With r2SCAN+rVV10, we obtain for P63/mmc WSe2(0001) covered by R-3m CdCl2(0001), coincidence cell 2 a work of separation of 0.234 J/m², a shortest distance across of 3.48 Å and an interface dipole of -0.0304 eV.
With r2SCAN+rVV10, we obtain for Ia-3d Gd3Ga5O12(110) covered by Fm-3m TiN(100) (remark: this method failed a lab check: work of separation) a work of separation of 1.68 J/m².